| Formula | Symmetry | Functional | Remark | Result |
|---|---|---|---|---|
| ReIrAl4 | Cmmm | r²SCAN | - | volume of the conventional unit cell (Z = 2) 168.2 Å³ |
| In4N3As | P3m1 | GGA-PBEsol | - | volume of the conventional unit cell 144.6 Å³; number of formula units Z 1 |
| AuInMoS4 | P2 | r2SCAN+rVV10 | - | volume of the conventional unit cell (28 atoms) 618.5 Å³ |
| B25C6N25 | Cm | HSE | - | volume of the conventional unit cell 1222 Å³; number of formula units Z 2 |
| CdAlAsSe | R3m | r2SCAN+rVV10 | - | volume of the conventional unit cell (hexagonal axes) 301.3 Å³; number of atoms in the cell 12 |
| CuAuTe2 | R-3m | PET-OMat-S (machine-learned potential) | - | volume of the conventional unit cell (hexagonal axes, 12 atoms) 270.1 Å³; volume per atom 22.51 Å³ |
| Cs2BaCd2Se4 | C2/m | r²SCAN | - | volume of the conventional unit cell (18 atoms) 646.0 Å³; volume per atom 35.89 Å³ |
| UIr6Ge6 | P6/mmm | HSE | not the ground state | volume of the conventional unit cell 207.2 Å³; number of formula units Z 1; volume per atom 15.94 Å³ |
| Zr3Ru3Ir3AlIn2 | Imm2 | HSE | - | volume of the conventional unit cell (Z = 2) 389.9 Å³ |
| Hf2SnS4Se2 | P3m1 | rVV10 | - | volume of the conventional unit cell 217.5 Å³; number of atoms in the cell 9 |
| Al3BN2As2 | Cm | LDA | - | volume of the conventional unit cell 217.1 Å³; number of atoms in the cell 16; volume per atom 13.57 Å³ |
| CsKRb2I2Br2 | I-4m2 | vdW-DF | - | volume of the conventional unit cell 764.3 Å³; number of atoms in the cell 16; volume per atom 47.77 Å³ |
| CsAuTe | Cmcm | GGA-PBEsol | - | volume of the conventional unit cell 495.9 Å³; number of formula units Z 4; volume per atom 41.32 Å³ |
| Au2Ga2SeS3 | Cm | GGA-PBEsol | - | volume of the conventional unit cell 380.6 Å³; number of atoms in the cell 16 |
| zinc-blende cadmium monosulfide | - | BEEF-vdW | - | volume of the conventional unit cell 212.4 Å³; number of formula units Z 4; volume per atom 26.55 Å³ |
| IrSb2 | Pnnm | r²SCAN | - | volume of the conventional unit cell 136.1 Å³; number of atoms in the cell 6; volume per atom 22.68 Å³ |